With DFT-r2SCAN, we obtain for AlB2 (No. 191) a lowest principal value of ρe-ph at 300 K from the r2SCAN functional of 3.55 uOhm cm, a ratio of the largest to the smallest principal resistivity calculated with r2SCAN of 1.19, a phonon-limited resistivity at 77 K from the Ziman formula (r2SCAN) of 0.12 uOhm cm, a phonon-limited TCR at 300 K of 0.55 % per K, a τ_Drude (300 K, r2SCAN) of 14.6 fs and a r2SCAN plasma frequency of 9.19 eV. With DFT-r2SCAN, we obtain for IrPRh (No. 216) a lowest principal value of ρe-ph at 300 K from the r2SCAN functional of 3.71 uOhm cm, a ratio of the largest to the smallest principal resistivity calculated with r2SCAN of 1, a phonon-limited resistivity at 77 K from the Ziman formula (r2SCAN) of 0.53 uOhm cm, a r2SCAN phonon-limited TCR at 300 K of 0.38 % per K, a τ_Drude (300 K, r2SCAN) of 24.1 fs and a r2SCAN plasma frequency of 7.41 eV.